DFT results

compound & space group & functional & remark & net moment [μB/formula unit] \\
\hline
tetragonal Li$_{2}$CoAl$_{2}$ & I4/mmm & DFT-PBE & - & 0.00 \\
monoclinic Fe$_{3}$Pd$_{8}$ & C2/m & r2SCAN+rVV10 & - & 12.2 \\
SrPtIn4 & Cmcm & DFT-r2SCAN & - & 0.00 \\
tetragonal Zn$_{2}$SiTe$_{4}$ & I$\bar{4}$ & DFT-r2SCAN & - & 0.00 \\
SnNb5Se8 & C2/m & DFT-r2SCAN & - & 0.00 \\
orthorhombic BaAl$_{4}$Te$_{7}$ & Pmn2$_{1}$ & r2SCAN+rVV10 & - & 0.00 \\
monoclinic Co$_{8}$O$_{2}$(TeO$_{6}$)(AsO$_{4}$)$_{2}$ & P2$_{1}$/c & r2SCAN+U & - & 0.00 \\
orthorhombic dilithium iron tetrachloride & Imma & DFT-r2SCAN & - & 0.00 \\
cubic Pd$_{3}$Fe & Fm$\bar{3}$m & vdW-DF & another spin order may be lower & 4.03 \\
triclinic EuLu$_{6}$ZrMo$_{12}$O$_{48}$ & P1 & DFT-r2SCAN & the magnetic order is undecided & 7.00 \\
cubic Fe$_{4}$SnP$_{12}$ & Im$\bar{3}$ & DFT-r2SCAN & - & 0.00 \\
cubic Laves phase ytterbium dialuminide & - & DFT-r2SCAN & - & 0.00 \\